First-principles data

crystal  space group  system  method  remark  result
Sr3PbNiO6  R-3c  at 300 K  r2SCAN+U  -  lattice thermal conductivity along the a axis within a single 100 nm grain 2.6 W/(m·K); intragrain lattice thermal conductivity along b for a grain size of 100 nm 2.6 W/(m·K); lattice thermal conductivity along the c axis within a single 100 nm grain 4.0 W/(m·K)
Ge2Si5C  Pmm2  -  DFT (r2SCAN)  -  lowest optical phonon frequency at Γ (imaginary shown as negative) 102.8 1/cm
rhombohedral Y$_{8}$NSe$_{4}$S$_{3}$  R-3m, #166  -  DFT (r2SCAN)  -  electric field gradient V$_{zz}$ at N 0.14 ×10²¹ V/m²; EFG asymmetry parameter η at the N site 0.00; N quadrupolar coupling constant C$_{Q}$ (absolute value) 0.067 MHz; highest ν$_{NQR}$(N) 0.050 MHz; electric field gradient V$_{zz}$ at S 1.07 ×10²¹ V/m²; EFG asymmetry parameter η at the S site 0.62
monoclinic SrC$_{2}$N$_{2}$Se$_{2}$  C2/c, #15  -  DFT (r2SCAN)  -  formation energy -0.45 eV per atom
Heusler ScCu$_{2}$Ga  Fm-3m, #225  neutral Va$_{\mathrm{Ga}}$, Ga-rich  DFT (r2SCAN)  ends as Cu on Ga's site beside a vacancy of Cu  formation enthalpy 1.30 eV
orthorhombic TaNb$_{5}$Ru$_{6}$  Immm, #71  -  DFT (r2SCAN)  -  Ta-5d N(E$_{F}$) per eV per Ta atom 0.27; Nb-4d N(E$_{F}$) per eV per Nb atom 0.63; Ru-4d N(E$_{F}$) per eV per Ru atom 0.51
trigonal Sn$_{2}$S$_{2}$SeTe  P3m1, #156  -  rVV10  -  lowest optical phonon frequency at Γ (imaginary shown as negative) 23.83 1/cm
orthorhombic NbV$_{5}$Fe$_{6}$  Cmmm, #65  -  DFT (r2SCAN)  -  electric field gradient V$_{zz}$ at Nb 0.63 ×10²¹ V/m²; EFG asymmetry parameter η at the Nb site 0.45; Nb quadrupolar coupling constant C$_{Q}$ (absolute value) 4.89 MHz; highest ν$_{NQR}$(Nb) 0.801 MHz
MnFe(BO3)2  P-1  (102) surface, ending in O over O and MnFeB2O2  r2SCAN+U  -  outward displacement of the outermost O atoms relative to the slab centre -0.10 Å
rhombohedral VFe$_{11}$Si$_{4}$  R-3m, #166  -  DFT (r2SCAN)  -  DOS at the Fermi level 0.57 per eV per atom
cubic Fe$_{7}$Pt  Im-3m, #229  -  DFT (r2SCAN)  -  square root of the per-axis mean-square displacement (MSD) of Fe at 298 K 0.066 Å; square root of the per-axis mean-square displacement (MSD) of Pt at 298 K 0.056 Å
LiBeP  P4/nmm  -  hybrid DFT (HSE06)  -  computed E$_{g}$ (direct) 2.23 eV; computed E$_{g}$ (with SOC) 1.75 eV